Calculated properties

crystal	symmetry	method	S (AMSET, ne = 10¹⁹ cm⁻³, T = 600 K) [uV/K]	polar optical phonon scattering rate of electrons in the pure crystal at 600 K [per ps]	Fröhlich scattering fraction for electrons in the impurity-free crystal at 600 K [%]	n-type electrical conductivity from AMSET at a carrier density of 10¹⁹ cm⁻³ and T = 600 K [S/cm]
Ag2InAlTe4	I-4	AMSET without the carriers' screening of phonons (r2SCAN's bands fitted to HSE06's, with spin-orbit coupling)	-148	37.5	92	273